Computed values

cubic PMW (Pb2MgWO6) (Fm-3m, no. 225), holes
functional: HSE06+SOC
peak thermoelectric power factor per relaxation time at 300 K: 10 ×10¹⁰ W/(m K² s)
peak thermoelectric power factor per relaxation time at 600 K: 27 ×10¹⁰ W/(m K² s)
peak thermoelectric power factor per relaxation time at 900 K: 47 ×10¹⁰ W/(m K² s)